Calculated properties

MACE-MPA-0 (machine-learned potential) run on ZrCo6Si2Ge4 in P-6m2 finished: volume of the conventional unit cell = 168.5 Å³, number of formula units Z = 1
r²SCAN+D3(BJ)-ATM run on MgBi4O8 in P-1 finished: volume of the conventional unit cell (13 atoms) = 195.7 Å³
DFT-r2SCAN run on YbMgAu in Pnma finished: volume of the conventional unit cell = 272.6 Å³, number of formula units Z = 4, volume per atom = 22.72 Å³
DFT-r2SCAN run on Ta5W2 in I4/mmm finished: volume of the conventional unit cell (14 atoms) = 242.9 Å³
DFT-HSE06 run on Na2MgH4 in I4/mmm finished: volume of the conventional unit cell = 172.5 Å³, number of formula units Z = 2
DFT-r2SCAN run on CaTi2In2Ga2 in Imm2 finished: volume of the conventional unit cell = 279.7 Å³, number of formula units Z = 2
r²SCAN+rVV10 run on LiPaBr4 in C2/m finished: volume of the conventional unit cell = 355.8 Å³, number of formula units Z = 2
PET-OMat-S (machine-learned potential) run on NbFeNi2 in I4/mmm finished: volume of the conventional unit cell (Z = 2) = 101.3 Å³